{"compound": "Mo₃WS₈", "space_group": "#44", "method": "optB88-vdW", "conventional cell volume (24 atoms) [Å³]": 446.8}
{"compound": "Sc₄SeS₃", "space_group": "#221", "method": "PBEsol", "unit cell volume [Å³]": 141.5, "number of formula units Z": 1}
{"compound": "ZnPt₅Mg₂Si₂", "space_group": "#127", "method": "r²SCAN", "conventional cell volume (20 atoms) [Å³]": 307.8}
{"compound": "Cs2KOI", "space_group": "P4/mmm", "method": "sX-LDA", "unit cell volume [Å³]": 170.2, "number of formula units Z": 1}
{"compound": "GaInAu₂S₄", "space_group": "#121", "method": "PET-MAD-S 1.6+D3(BJ) (machine-learned potential)", "volume of the conventional unit cell [Å³]": 355.0, "number of formula units Z": 2}
{"compound": "NiIrFe", "space_group": "#107", "method": "SevenNet-l3i5 (machine-learned potential)", "remark": "doubtful: it relaxed to a cell whose proportions differ from the given one's by over 8%", "volume of the conventional unit cell [Å³]": 72.55, "number of atoms in the cell": 6}
{"compound": "AuLuO₂", "space_group": "#166", "method": "r²SCAN", "conventional cell volume (hexagonal axes) [Å³]": 187.4, "number of formula units Z": 3, "volume per atom [Å³]": 15.62}
{"compound": "SnCdAsSb", "space_group": "#24", "method": "CAM-B3LYP", "unit cell volume (Z = 4) [Å³]": 502.1, "volume per atom [Å³]": 31.38}
{"compound": "Cu₂Fe₂Sr₃As₄", "space_group": "#13", "method": "r²SCAN", "volume of the unit cell [Å³]": 481.1, "number of formula units Z": 2}
{"compound": "cesium silver indium chloride double perovskite", "space_group": "#225", "method": "LDA", "unit cell volume [Å³]": 1079, "number of atoms in the cell": 40}
{"compound": "WTa₂CN₂", "space_group": "#6", "method": "PBEsol", "volume of the unit cell [Å³]": 63.33, "number of atoms in the cell": 6, "volume per atom [Å³]": 10.56}
{"compound": "CeFeO3", "space_group": "R-3c", "method": "PBEsol", "remark": "doubtful", "unit cell volume (hexagonal axes, 30 atoms) [Å³]": 327.4, "volume per atom [Å³]": 10.91}
{"compound": "beta-Fe₂O₅P", "method": "r2SCAN+U", "volume of the unit cell (Z = 4) [Å³]": 361.6}
{"compound": "Cu₂Lu₂O₅", "space_group": "#33", "method": "r2SCAN+U+rVV10", "cell volume V [Å³]": 443.9, "number of atoms in the cell": 36}
{"compound": "Al4SbPS3", "space_group": "P-6m2", "method": "PBEsol", "unit cell volume (9 atoms) [Å³]": 184.4, "volume per atom [Å³]": 20.49}
{"compound": "ZnCd₂Sc", "space_group": "#225", "method": "LDA", "conventional cell volume (Z = 4) [Å³]": 284.2, "volume per atom [Å³]": 17.76}
{"compound": "CuMg2AlSe4", "space_group": "Pmn21", "method": "r2SCAN+rVV10", "unit cell volume [Å³]": 378.9, "number of atoms in the cell": 16, "volume per atom [Å³]": 23.68}
{"compound": "AlGaO₃", "space_group": "#148", "method": "PBEsol", "unit cell volume (hexagonal axes, 30 atoms) [Å³]": 274.5, "volume per atom [Å³]": 9.149}
{"compound": "CdLiSb", "space_group": "#186", "method": "r²SCAN", "cell volume V [Å³]": 147.4, "number of atoms in the cell": 6}
{"compound": "InSb₂S₄Cl", "space_group": "#11", "method": "r2SCAN+rVV10", "unit-cell volume (16 atoms) [Å³]": 397.4, "volume per atom [Å³]": 24.84}
{"compound": "Ti₃HfO₈", "space_group": "#111", "method": "r²SCAN", "cell volume V [Å³]": 121.3, "number of formula units Z": 1}
{"compound": "IrTa₃", "space_group": "#223", "method": "r2SCAN-L", "unit cell volume (Z = 2) [Å³]": 137.4}
{"compound": "Mg₂Ca₃", "space_group": "#166", "method": "r2SCAN+rVV10", "unit cell volume (hexagonal axes, 15 atoms) [Å³]": 503.2}
{"compound": "RbCsTe", "space_group": "#216", "method": "vdW-DF2", "volume of the conventional unit cell (12 atoms) [Å³]": 695.0}
{"compound": "zinc-blende manganese telluride", "method": "MS-PBEl", "conventional cell volume (Z = 4) [Å³]": 263.1}
{"compound": "CsCl-type LuHg", "space_group": "Pm-3m", "method": "LDA", "volume of the conventional unit cell [Å³]": 44.71, "number of atoms in the cell": 2, "volume per atom [Å³]": 22.35}
{"compound": "HgTe", "space_group": "F-43m", "method": "WC", "volume of the unit cell (8 atoms) [Å³]": 278.6, "volume per atom [Å³]": 34.83}
{"compound": "C₂H₁₀GaN", "space_group": "#15", "method": "r2SCAN+rVV10", "volume of the unit cell [Å³]": 1005, "number of atoms in the cell": 112, "volume per atom [Å³]": 8.970}
{"compound": "CsCl-type ruthenium aluminide", "method": "PET-OMat (a learned potential that was trained on PBE), at its own relaxed structure and not DFT's", "unit-cell volume [Å³]": 27.12, "number of atoms in the cell": 2}
{"compound": "OsNb₂Ti₈", "space_group": "#12", "method": "r²SCAN", "unit-cell volume (22 atoms) [Å³]": 371.4}
{"compound": "CsRbI₂S₆", "space_group": "#6", "method": "PBEsol", "volume of the unit cell (10 atoms) [Å³]": 298.2}
{"compound": "Sc2Ir3Bi", "space_group": "P4/nmm", "method": "r²SCAN", "conventional cell volume (Z = 2) [Å³]": 234.8}